Computed values

According to GGA-PBE, BaCeN2 in P6_3/mmc has a D_calc of 6.81 g/cc, an energy relative to the most stable decomposition products of -71 meV per atom and a cohesive energy (E_coh) of 5.25 eV atom⁻¹.

According to r²SCAN, Ca2GaNbO6 in R3 (no spin) has an average volume per atom of 11.6 A^3/atom.